Simulation summary

## Zn2Ga5Al4 (P-1)
r2SCAN meta-GGA results
energy above the convex hull: 95 meV per atom
cohesive energy per atom: 2.77 eV per atom
electronic DOS g(E_F): 0.35 per eV per atom
band-structure Sommerfeld coefficient γ_band: 9.1 mJ/(mol K²)
density ρ: 5.43 g/cc

## L10 CoPt
PBEsol+DMFT results
Sommerfeld parameter γ: 36.00 mJ/(mol K²)

## LaMg4Ni (Pmma)
r2SCAN meta-GGA results
energy above the convex hull: 17 meV per atom
cohesive energy per atom: 2.71 eV per atom
electronic DOS g(E_F): 0.68 per eV per atom
band-structure Sommerfeld coefficient γ_band: 9.60 mJ/(mol K²)
density ρ: 3.58 g/cc

## K2Li3FeO4 (P21/c)
r2SCAN+U results
molar heat capacity at constant volume at 50 K: 31 J/(mol K)
molar heat capacity at constant volume at 100 K: 83 J/(mol K)
molar heat capacity at constant volume at 200 K: 158 J/(mol K)
molar heat capacity at constant volume at 298 K: 197 J/(mol K)
molar heat capacity at constant volume at 600 K: 234 J/(mol K)
molar heat capacity at constant volume at 1000 K: 243 J/(mol K)